First-principles data

Formula	Space group	Case	Theory	Remark	Result
Au7CaZn5	Imm2	-	DFT-r2SCAN	-	interband ε2 at 3 eV 5.7; interband ε2 at 5 eV 5.2
CaCo2NSb	Cmcm	-	DFT-r2SCAN	The state that began with all its spins parallel has lost its moments, and lies 41 meV per spin above this order in r2SCAN, which is far less than parallel spins do in the model. So its spins don't follow the model, and none of these values can be relied on	average spin moment per Co atom including induced moments 1.07 μB
GaLiN2Sr	C2/m	-	DFT-r2SCAN	-	C11 196 GPa; C12 71.5 GPa; C13 56.1 GPa; C22 155 GPa; C23 40.6 GPa; C33 178 GPa
C16H12Br2CuN8	P-1	-	r²SCAN+rVV10	-	principal EFG component Vzz at the Cu site -4.00 ×10²¹ V/m²; (Vxx − Vyy)/Vzz at the Cu site 0.18; magnitude of the Cu quadrupole coupling constant 21.3 MHz; highest Cu NQR frequency 10.7 MHz; principal EFG component Vzz at the Br site 29.9 ×10²¹ V/m²; (Vxx − Vyy)/Vzz at the Br site 0.23
ordered AgInSe1.5S0.5	C2	strontium substituting for silver, optimal growth conditions for forming the defect	r²SCAN+rVV10 with HSE06 band edges	-	formation energy (EF = Eg/2) 1.13 eV
LaAuO	P4/nmm	-	HSE06 with spin–orbit coupling	-	intrinsic a-axis conductivity normalised by the relaxation time τ at 300 K 0.0093 ×10¹⁸ per Ω m s; intrinsic a-axis conductivity normalised by the relaxation time τ at 600 K 0.63 ×10¹⁸ per Ω m s; intrinsic a-axis conductivity normalised by the relaxation time τ at 900 K 3.3 ×10¹⁸ per Ω m s; conductivity-to-relaxation-time ratio (undoped, c direction, 300 K) 0.0074 ×10¹⁸ per Ω m s; conductivity-to-relaxation-time ratio (undoped, c direction, 600 K) 0.37 ×10¹⁸ per Ω m s; conductivity-to-relaxation-time ratio (undoped, c direction, 900 K) 1.4 ×10¹⁸ per Ω m s
mullite-type Bi2Fe4O9	-	phosphorus substituting for oxygen (site 1 of 4), site fraction 1/18	DFT-r2SCAN	not the ground state; doubtful: the run may have ended in a false, metastable or unconverged electronic or spin state	total magnetic moment per cell 35 μB
Ba2GaTe	Cmcm	-	DFT-HSE06	-	magnitude of the largest Ga magnetic moment within atomic spheres 0.17 μB
NaY(BH4)4	Cmcm	-	DFT-r2SCAN	-	calculated VBM–CBM gap 6.25 eV
HfMo2Nb	P4/mmm	-	DFT-r2SCAN	-	Nb–Mo nearest-neighbor distance 2.78 Å; Hf–Mo nearest-neighbor distance 2.88 Å
Ag2Cr3TaS8	P2/m	-	DFT-r2SCAN	-	occupied S 3p band center relative to the valence band maximum -3.22 eV
a-SiO2–Nb3Mg interface	-	-	DFT-r2SCAN	a learned potential made the glass	effective metal work function 3.33 eV; workfunction of the detached gate metal 3.37 eV; W_sep (unrelaxed) 1.58 J m⁻²